Simulation summary

According to r²SCAN+rVV10, C16H6F4N4 (P2_1/c) has a nearest neighbours (H–N) of 1.03 Å, a nearest neighbours (C–H) of 1.08 Å, a nearest neighbours (C–C) of 1.21 Å, a nearest neighbours (C–F) of 1.33 Å and a nearest neighbours (C–N) of 1.33 Å. According to RPBE against the same mixture relaxed again, ScNi2Al (Fm-3m) (compare: mixture) has an energy in RPBE above the mixture of its competing phases of -5 meV per atom. At the DFT-r2SCAN level, Sr5CaAg6 (Immm) shows a reflectance (450 nm) of 52 %, a reflectance (550 nm) of 46 %, a reflectance (633 nm) of 38 % and a reflectance (650 nm) of 37 %. According to r²SCAN+rVV10, tetragonal stannous oxide(103) surface (top layer Sn, then O) has an outer atoms move out from slab middle (Sn) of 0.06 Å. At the DFT-r2SCAN level, Nb2TiO6(21-31) surface (P321) shows a surface energy of 1.12 J/m2. At the DFT-r2SCAN level, Sc4SiSb (P2_1/m) shows an electrons outside the atoms per formula unit of 0.30. At the vdW-DF2 level, Cu5InP (P4/mmm) shows a calculated band gap of 0.00 eV. According to r²SCAN with HSE06 band edges, the Al(Mg) defect in dimagnesium silicide (Fm-3m) (growth conditions most conducive to defect formation) (remark: further charges may be stable) has a formation energy with Fermi level at valence band top (charge +1) of -0.06 eV and a formation energy with Fermi level at valence band top (charge 0) of 0.49 eV. At the r²SCAN+rVV10 level, ordered NBr0.5Cl0.5 (C2/c) shows a nearest neighbours (N–N) of 1.09 Å and a nearest neighbours (Br–Cl) of 2.40 Å. According to DFT (LDA), Mg2Ag6B (Fm-3m) (on the lattice of Mg2Pt6B) has a density of states within about 0.2 eV of the Fermi level of 0.235 states/eV per atom. According to DFT-PBEsol, InAu (Pm-3m) has a density of states within about 0.2 eV of the Fermi level of 0.426 states/eV per atom and a mean Fermi velocity of 11.11 10⁵ m/s. According to DFT-r2SCAN, ScYSr3As4 (Cm) has a volume of 28.8 Å³/atom. According to DFT-HSE06, SnAu3NaTe4 (P-43m) (remark: doubtful: it includes the strain energy of another functional's geometry) has a formation energy of -0.09 eV/atom. According to DFT-HSE06, the F(O)-v(Sn) complex in rutile stannic oxide (remark: the host may rearrange around F_O–v_Sn(+1); F_O–v_Sn can rearrange into a lower defect; v_Sn(0) can rearrange into a lower defect; the host may rearrange around v_Sn(0); v_Sn can rearrange into a lower defect) has a binding energy (positive if they attract) (Fermi level at mid-gap) of 1.48 eV. At the DFT-r2SCAN level, Ga2GeO4 (Ama2) (remark: signs depend on the cell's orientation) shows a Pockels coefficient (r51) of 4.11 pm/V, a Pockels coefficient (r33) of 3.16 pm/V, a Pockels coefficient (r13) of 2.07 pm/V, a Pockels coefficient (r23) of 1.71 pm/V and a Pockels coefficient (r42) of 1.30 pm/V. According to r²SCAN+rVV10, a-(La2O3)0.427(Nb2O5)0.162(HfO2)0.291(Bi2O3)0.12 (remark: a learned potential made the glass; this method failed its lab check; its conductivities tend to be low) has a Allen-Feldman thermal conductivity at 300 K of 0.687 W/(m K) and a thermal diffusivity at 300 K of 0.315 mm²/s. According to GW (G₀W₀@LDA), AlBN2 (P3m1) has a calculated band gap of 5.81 eV. According to r²SCAN+rVV10, amorphous Si63Al32Ca5 oxide (remark: a learned potential made the glass) has a mean Born charge (Al) of 2.64 e, a mean Born charge (Ca) of 2.33 e, a mean Born charge (O) of -1.65 e and a mean Born charge (Si) of 3.14 e. According to DFT-r2SCAN, the (010) surface of FeCo6Al5 (Cmmm) (ending in Co2Al2 over FeCo2Al) has a moment within spheres of topmost atoms (Co) of 1.30 μB and a moment within spheres of topmost atoms (Fe) of 2.96 μB. According to r²SCAN+D3(BJ), SnGa5Ba5 (P-6m2) has a volume of 30.5 Å³/atom. According to r²SCAN+U shifted to the HSE06 gap, Co2MnFe3P6O24 (R3) has a calculated onset above band gap of 0.06 eV, an onset of direct absorption at 10 per μm of 1.86 eV, a direct absorption at 589 nm of 9.2 per μm and an efficiency of an ideal solar cell 0.5 μm thick by direct absorption of 28.0 %. According to r²SCAN with HSE06 band edges, the C(O) defect in WSc6O12 (R-3) (on the 18f position with (x, y, z) = (0.02, 0.18, 0.88)) (remark: further charges may be stable) has an emission width at 300 K (hole capture at charge 0) of 0.71 eV. According to DFT (LDA), ReNCl4 (I4) (at 2 GPa) has a lowest optical phonon at the zone centre (negative if imaginary) of 137.3 cm⁻¹. According to DFT-r2SCAN, BaIrGa4 (Pmma) has a unscreened plasma energy of free electrons of 3.71 eV, a least unscreened plasma energy over polarisations of 2.96 eV, a lowest plasmon of 12.87 eV, a sunlight absorbed by an opaque piece of 47 %, a daylight through a 10 nm film of 24 % and a width of hyperbolic range of 0.00 eV.